Calculated properties

At the DFT-PBE level, Zn<sub>4</sub>Te<sub>3</sub>O (P-43m) shows a conventional cell volume (8 atoms) of 194.5 Å³.
According to DFT-HSE06, Fr2NaLiSe2 (P-4m2) has a conventional cell volume of 197.4 Å³, a number of atoms in the cell of 6 and a volume per atom of 32.90 Å³.
According to PET-OMAD-S (machine-learned potential), TlSe-type thallium indium diselenide has a conventional cell volume (Z = 4) of 434.1 Å³ and a volume per atom of 27.13 Å³.
At the r2SCAN+D3(BJ) level, HgSc4As4S (R3m) shows a conventional cell volume (hexagonal axes) of 823.9 Å³ and a number of formula units Z of 3.
At the DFT (LDA) level, TaZrC (P3m1) shows a conventional cell volume of 43.76 Å³ and a number of atoms in the cell of 3.
At the PET-OMat-S+D3(BJ) (machine-learned potential) level, RbAuCl<sub>3</sub> (C2/m) shows a conventional cell volume of 585.5 Å³ and a number of formula units Z of 4.
According to rVV10, diphosphorus trisulfide (P<sub>2</sub>S<sub>3</sub>) (Pmn2<sub>1</sub>) has a conventional cell volume (Z = 2) of 249.6 Å³.
At the r2SCAN+D3(BJ) level, C12H16Cl2AuN4O2 (P-1) shows a conventional cell volume of 369.1 Å³ and a number of atoms in the cell of 37.